We ran PBE+D3(BJ)+SOC on LiPb (space group P-6m2) and found that its unit cell volume (Z = 1) is 45.21 Å³.

When Cs2NaFeF6 (space group Fm-3m) is calculated with SevenNet-0 (machine-learned potential), the volume of the unit cell (40 atoms) is 698.3 Å³.

When TcNi3Ge4 (space group Pm) is calculated with r²SCAN, the unit cell volume (8 atoms) is 111.0 Å³ and the volume per atom is 13.87 Å³.

We ran r²SCAN on Ga6AsP5 (space group R3) and found that its volume of the unit cell (hexagonal axes) is 742.3 Å³ and its number of atoms in the cell is 36.

When V2Zn3HgGa2 (space group Fmmm) is calculated with GGA-PBEsol, the cell volume (32 atoms) is 463.6 Å³ and the volume per atom is 14.49 Å³.

When Ba2SiSe4 (space group Pnma) is calculated with r2SCAN+rVV10, the unit cell volume (28 atoms) is 826.8 Å³.

We ran rVV10 on Hg3Sb2Br2 (space group P-1) and found that its unit cell volume (7 atoms) is 247.9 Å³ and its volume per atom is 35.41 Å³.

We ran r²SCAN on LiAu2 (space group Pnma) and found that its cell volume V is 196.9 Å³ and its number of atoms in the cell is 12.

When AsPN2F4 (space group Cm) is calculated with rVV10, the volume of the unit cell is 230.4 Å³ and the number of formula units Z is 2.

When famatinite-type Ga3AlAs4 is calculated with GGA-PBEsol, the volume of the conventional unit cell is 368.2 Å³ and the number of formula units Z is 2.

We ran r²SCAN on Co2Pd4Ni3 (space group C2/m) and found that its volume of the conventional unit cell (Z = 2) is 231.4 Å³.

We ran LDA on WMoAl10 (space group P312) and found that its cell volume (12 atoms) is 178.6 Å³.